DFT results

Q: What does r2SCAN+rVV10 give for C6H16N6NiS2 [P-1]?
A: The main component V_zz of the EFG tensor at Ni is -17.0 ×10²¹ V/m², the electric field gradient asymmetry η at the nickel nucleus is 0.81, the modulus of the nickel nuclear quadrupole coupling e²Qq/h is 66.6 MHz, the frequency of the uppermost Ni NQR line is 36.8 MHz, the main component V_zz of the EFG tensor at S is 18.7 ×10²¹ V/m² and the electric field gradient asymmetry η at the sulfur nucleus is 0.39.